Compound & Symmetry & System & Method & Remark & Result \\
\hline
cubic nickel iodine boracite (Ni$_{3}$B$_{7}$O$_{13}$I) & - & - & r²SCAN+U and HSE06 & signs depend on the cell's orientation & piezo constant e14 2.55 C m⁻² \\
Zr3Mn6P5 & Pmmn & - & r2SCAN & - & bare plasma frequency ω$_{pl}$ 2.13 eV; RMS Fermi velocity 2.22 ×10⁵ m/s; bulk resistivity × electron mean free path 25.6 ×10⁻¹⁶ Ω m²; lowest Drude plasma frequency 1.68 eV; largest intraband plasma frequency 2.33 eV; product of bulk resistivity and mean free path (ρ$_{0λ}$) along the optimal axis 21.0 ×10⁻¹⁶ Ω m² \\
Rh$_{5}$Ni$_{2}$Cr & I4/mmm & - & r2SCAN & - & formation enthalpy -0.1 eV per atom \\
LaRh2PtB & P4/mmm & on the lattice of YRh2PtB & PBEsol & - & lowest zone-center optical phonon frequency (negative if imaginary) 71.20 cm^-1 \\
Na2RuF6 & P42/mnm & - & r2SCAN & - & magnetic moment per atom 0.0 μB/atom \\
In$_{2}$CdGeN$_{4}$ & I$\bar{4}$2m & - & HSE06 & - & magnetic moment per atom 0.0 μB/atom \\
Pt$_{2}$LaSb$_{2}$ & P4/nmm & - & r2SCAN & - & electronic density of states at the Fermi level N(E$_{F}$) 0.30 per eV per atom \\
Ga$_{5}$P$_{3}$Se$_{2}$S & Pmm2 & at 300 K & r2SCAN & - & frequency at which the normalised accumulated lattice thermal conductivity reaches 50% 56 cm^-1; frequency at which the normalised accumulated lattice thermal conductivity reaches 90% 105 cm^-1 \\
HgSbAs & P3m1 & - & PBEsol & - & K$_{0}$ 43 GPa \\
Y$_{3}$S$_{4}$ & Cmmm & - & r2SCAN & - & wavelength of the reflectance dip 700 nm; reflectance at the dip minimum 4 % \\
Al2AsSb & Aem2 & - & BEEF-vdW & - & electron effective mass m* 0.30 m0 \\
monteponite (CdO) & - & on the lattice of CaO & PBEsol & - & D(E) averaged from about 0.2 eV below to about 0.2 eV above E$_{F}$ 0.271 states/eV per atom; mean Fermi speed 2.270 10⁵ m/s; G$_{VRH}$ 42.27 GPa; modulus of elasticity (Hill average) 113.4 GPa; elastic stiffness coefficient c$_{11}$ 166.8 GPa; elastic stiffness coefficient c$_{12}$ 95.18 GPa \\
L10 PdFe & P4/mmm & - & r2SCAN & - & crystal density 9.83 g/cm^3; energy relative to competing phases 4 meV atom⁻¹; cohesion energy 4.49 eV per atom; electronic DOS g(E$_{F}$) 0.61 per eV per atom \\
In(101) on YF$_{3}$(010) & - & - & r²SCAN+rVV10 & - & interfacial distance 2.95 angstrom \\
R32 Ni3Se2(01-12) on Pca21 HfO2(110) & - & - & r²SCAN+rVV10 & - & minimum distance across the interface d$_{min}$ 1.89 angstrom; interface dipole potential 0.54 eV \\
SnY$_{6}$As$_{2}$Te$_{3}$ & C2/m & - & r²SCAN+rVV10 & - & ε$_{2}$^inter(0.5 eV) 8.0; ε$_{2}$^inter(0.75 eV) 4.0; ε$_{2}$^inter(1 eV) 3.5; ε$_{2}$^inter(1.25 eV) 5.7; ε$_{2}$^inter(1.5 eV) 6.9; ε$_{2}$^inter(2 eV) 7.5 \\
DyBi2O4Br & P4/mmm & at 600 K & r2SCAN & - & κ$_{lat}$ (a axis) 4.5 W/m-K; b-axis lattice thermal conductivity 4.5 W/m-K; c-axis lattice thermal conductivity 0.81 W/m-K \\
Ni$_{7}$Fe$_{3}$ & C2/m & +4.5% biaxial strain in the (001) plane & r2SCAN & - & maximum first-shell Fe–neighbour separation r$_{max}$ 2.747 angstrom; lattice strain Δd/d$_{0}$ of the (001) planes -3.212 % \\
Al$_{2}$Fe$_{2}$YC & P4/mmm & - & r2SCAN & - & formation enthalpy -0.2 eV per atom \\
Zr$_{4}$AgS$_{8}$ & R$\bar{3}$m & - & r2SCAN & - & ρλ product along the least favorable axis 208 ×10⁻¹⁶ Ω m² \\
IrNiWV & Pmmm & - & r2SCAN & - & principal EFG component V$_{zz}$ at the V site 2.68 ×10²¹ V/m²; η$_{Q}$(V) 0.87; V NQCC (absolute value) 3.37 MHz; highest-frequency V NQR line 0.663 MHz \\
Ir$_{6}$FeW & P4/mmm & - & r2SCAN & - & theoretical fundamental gap including spin–orbit effects 0.00 eV \\
CuAg$_{2}$P$_{2}$O$_{7}$ & C2/c & - & r2SCAN & - & elastic constant C$_{44}$ 20.0 GPa; elastic constant C$_{55}$ 6.9 GPa; elastic constant C$_{66}$ 21.3 GPa; elastic constant C$_{15}$ 11.9 GPa; elastic constant C$_{25}$ 6.9 GPa; elastic constant C$_{35}$ 17.9 GPa \\
SnNi$_{7}$ & P$\bar{6}$m2 & - & PBEsol+SOC & - & D(E) averaged from about 0.2 eV below to about 0.2 eV above E$_{F}$ 1.569 states/eV per atom; maximum local spin moment 0.545 μB; largest absolute orbital contribution to an atom's magnetic moment 0.065 μB \\